DFT results

Q: What does r2SCAN meta-GGA give for C15 ZrCr2 (Fd-3m) (remark: without LO-TO splitting)?
A: The top zone-centre optical mode is 329 1/cm.

Task: estimate the r²SCAN+U result for RbFeO2 (Pbca).
Answer: electron m* (∥ a) 33 mₑ

Task: estimate the r²SCAN+rVV10 result for BiMoO3 (P-1).
Answer: ρ$_{calc}$ 7.64 g cm⁻³, signed distance to the hull of all other phases (positive above) 73 meV per atom, cohesion energy 5.13 eV atom⁻¹ and DOS(E$_F$) 0.28 per eV per atom

Q: What does r²SCAN+U give for CrNb$_3$(PO$_4$)$_6$ (R3) (at 300 kelvin)?
A: The third- to second-order force ratio F$_3$/F$_2$ in percent at classical thermal displacements is 13.

Q: What does r2SCAN meta-GGA give for BaIr$_4$Ge$_6$ (I$\bar{4}$2m)?
A: The occupation n_4p per Ge atom is 2.7 and the E$_F$-referenced center of mass of the occupied Ge 4p partial DOS is -3.92 eV.

Task: estimate the r²SCAN+rVV10 result for Y$_3$Sb$_2$Se (Immm).
Answer: average volume of yttrium atoms by Bader partitioning 16.6 Å³, average volume of antimony atoms by Bader partitioning 41.0 Å³ and average volume of selenium atoms by Bader partitioning 34.0 Å³

Q: What does GGA-PBEsol give for Au$_2$CdI$_4$ (P$\bar{4}$2m)?
A: The Debye temperature from elastic constants is 97.44 K.

Task: estimate the r2SCAN meta-GGA result for La$_2$SbO$_5$F (P2$_1$/c).
Answer: elastic constant C$_{46}$ 3.1 GPa

Q: What does r2SCAN meta-GGA give for a self-trapped hole in Bi$_2$MgO$_5$ (Pbca)?
A: The energy gain upon self-trapping is 0.33 eV, the level position above the VBM is 0.82 eV and the lattice deformation energy is 0.49 eV.

Task: estimate the HSE06 hybrid DFT result for the (11$\bar{2}$0) SrHOCl surface (P6$_3$mc) (8.2 Å thick).
Answer: slab thickness between the outermost nuclei 6.733 Å and min. internuclear distance 0.958 Å

Task: estimate the r2SCAN meta-GGA result for IrGa$_2$Sn (Cmcm).
Answer: EFG V$_{zz}$ (Ga) -2.22 ×10²¹ V/m², asymmetry parameter η of the Ga EFG tensor 0.65, magnitude of the Ga quadrupole coupling constant 9.17 MHz, highest zero-field quadrupole resonance frequency of the Ga nuclei 4.90 MHz, EFG V$_{zz}$ (Sn) 32.7 ×10²¹ V/m² and asymmetry parameter η of the Sn EFG tensor 0.67

Task: estimate the r2SCAN meta-GGA result for Sr$_2$IrIn$_6$ (P$\bar{3}$m1).
Answer: EFG V$_{zz}$ (Sr) 0.97 ×10²¹ V/m², asymmetry parameter η of the Sr EFG tensor 0.00, magnitude of the Sr quadrupole coupling constant 7.15 MHz, highest zero-field quadrupole resonance frequency of the Sr nuclei 1.19 MHz, EFG V$_{zz}$ (In) -12.6 ×10²¹ V/m² and asymmetry parameter η of the In EFG tensor 0.04

Task: estimate the r²SCAN+rVV10 result for La3CSe2 (C2/c).
Answer: average net Bader charge per La atom 1.61 e, average net Bader charge per C atom -2.05 e and average net Bader charge per Se atom -1.39 e

Task: estimate the r2SCAN meta-GGA result for CsCO2N5 (C2/c).
Answer: theoretical energy band gap 3.2 eV

Q: What does GGA-PBEsol give for cubic calcium metasilicate perovskite (under biaxial strain of +4.5% in the (110) plane, other dimensions fixed) (remark: doubtful: two programs disagree under PBEsol)?
A: The total (electronic + ionic) dielectric constant is 56.
In experiments on unstrained CaSiO3 (wollastonite, P-1), the static permittivity is 6.6 (ceramic, at 1 MHz).

Q: What does r2SCAN meta-GGA give for Ni$_2$CoGe (I4/mmm)?
A: The interband contribution to ε$_2$ at 3 eV is 11 and the interband contribution to ε$_2$ at 5 eV is 8.1.